First-principles data

Within PBE, Zn3BN3 (space group P4/mmm, no. 123) is found to have a conventional cell volume (Z = 1) of 75.19 Å³. Within PBEsol, Mg3Sn2O7 (space group Cmc21) is found to have a volume of the conventional unit cell (Z = 4) of 532.7 Å³.